Calculated properties

## Li3Ga [#225]
DFT-PBEsol results
unit cell volume: 248.0 Å³
number of formula units Z: 4

## Co3Ni [Pm-3m]
DFT-HSE06 results
unit cell volume (Z = 1): 44.31 Å³

## Bi2O2Te [#139]
DFT-PBE results
unit cell volume (10 atoms): 212.0 Å³

## La4Si3O12 [#166]
DFT-PBEsol results
unit cell volume (hexagonal axes, 57 atoms): 608.9 Å³
volume per atom: 10.68 Å³

## Ti2GeWN6 [P21/c]
DFT-r2SCAN results
unit-cell volume: 458.0 Å³
number of formula units Z: 4
volume per atom: 11.45 Å³

## Li3Zn2ScS5 [#156]
DFT-r2SCAN results
cell volume V (11 atoms): 194.6 Å³

## NaNiTeO4 [#74]
PBE+U results
cell volume V (28 atoms): 373.8 Å³

## TaNbC2 [#166]
DFT-PBEsol results
unit cell volume (hexagonal axes): 131.9 Å³
number of formula units Z: 3
volume per atom: 10.99 Å³

## NaMgBO3 [#12]
DFT-r2SCAN results
unit cell volume: 237.6 Å³
number of atoms in the cell: 24

## CsV2P5O16 [#7]
r²SCAN+U results
volume of the conventional unit cell (48 atoms): 682.6 Å³

## InGaBAl3P6 [#8]
GFN1-xTB (tight binding) results
unit cell volume (Z = 2): 495.4 Å³
volume per atom: 20.64 Å³

## SmNiFeSn2 [#119]
MACE-MPA-0 (machine-learned potential) results
unit-cell volume (10 atoms): 205.7 Å³
volume per atom: 20.57 Å³

## SrNi4Si [Cmcm]
DFT-r2SCAN results
volume of the conventional unit cell: 358.8 Å³
number of formula units Z: 4

## AlN [Fm-3m]
BLYP results
unit cell volume (8 atoms): 70.18 Å³
volume per atom: 8.773 Å³

## Li2NiCu5 [#22]
DFT-r2SCAN results
volume of the conventional unit cell: 736.0 Å³
number of formula units Z: 8

## ZnO
optB88-vdW results
cell volume V: 48.66 Å³
number of atoms in the cell: 4

## B20 CoSi
GFN1-xTB (tight binding) results
volume of the conventional unit cell (8 atoms): 91.99 Å³

## NaLaZrTiO6 [#10]
DFT-PBE results
unit-cell volume: 128.7 Å³
number of atoms in the cell: 10

## Cu2Ga5O2N [Pmm2]
DFT-r2SCAN results
unit cell volume (Z = 1): 150.0 Å³

## Rb3ClBr2 [#164]
TM results
volume of the unit cell: 230.6 Å³
number of formula units Z: 1
volume per atom: 38.43 Å³

## rock-salt AgBr
DFT-PBEsol results
volume of the conventional unit cell: 182.7 Å³
number of formula units Z: 4

## GdGaAl [#187]
DFT-r2SCAN results
volume of the conventional unit cell (Z = 1): 65.43 Å³
volume per atom: 21.81 Å³

## Ca2Al3Zr16N21 [#160]
DFT-r2SCAN results
cell volume (hexagonal axes, 126 atoms): 1522 Å³
volume per atom: 12.08 Å³

## Sc2PtAl [#123]
DFT-r2SCAN results
volume of the unit cell: 73.64 Å³
number of formula units Z: 1
volume per atom: 18.41 Å³

## CdI2-type TiBr2
rev-vdW-DF2 results
volume of the unit cell (Z = 1): 73.14 Å³

## PbGe3Si14C2 [#6]
DFT-PBEsol results
cell volume V: 386.6 Å³
number of atoms in the cell: 20
volume per atom: 19.33 Å³

## Ba2HfTiRh2P4 [#21]
DFT (LDA) results
unit cell volume: 404.3 Å³
number of formula units Z: 2

## ordered BaSn0.5Ge0.5O3 [#4]
DFT-PBEsol results
unit cell volume: 348.6 Å³
number of atoms in the cell: 20

## Mo2Cr3 [I4/mmm]
DFT-PBEsol results
volume of the conventional unit cell (Z = 2): 129.0 Å³
volume per atom: 12.90 Å³

## AgAuS [P21/m]
SevenNet-l3i5+D3(BJ) (machine-learned potential) results
conventional cell volume (Z = 2): 133.0 Å³
volume per atom: 22.17 Å³

## AlMo4 [#87]
BLYP results
cell volume V (Z = 2): 163.0 Å³

## KNa2H3 [#71]
r²SCAN+D3(BJ) results
unit cell volume (Z = 2): 199.9 Å³